monoclinic Ni3Fe3B2 (P2_1) by r2SCAN → calculated band-gap energy 0.00 eV
cubic Be2PdLi (Fm-3m) by r2SCAN → calculated band-gap energy 0.00 eV
trigonal Zn2HgSeTe2 (P3m1), constrained to the PbZn2SeTe2 lattice by PBEsol → calculated band-gap energy 0.00 eV
Cd4HgSeTe4 (Cm) by HSE06 → calculated band-gap energy 0.77 eV